Calculated properties

[r2SCAN+rVV10] CH₁₀AlFN₂O₆P₂ (No. 63): field gradient Vzz (N) = -0.38 ×10²¹ V/m², field gradient's asymmetry (N) = 0.88, quadrupole coupling size (N) = 0.187 MHz, highest NQR line (N) = 0.181 MHz, field gradient Vzz (Al) = 2.27 ×10²¹ V/m², field gradient's asymmetry (Al) = 0.19